* Na3GaSe3 (P2_1/c, No. 14), As substituting for Se: r2SCAN+rVV10, against HSE06's band edges depth of the defect's deepest level from the nearer band edge 1.49 eV, donor ionisation energy (EC − ED) 2.51 eV, acceptor transition level of the dopant relative to the valence-band maximum 1.49 eV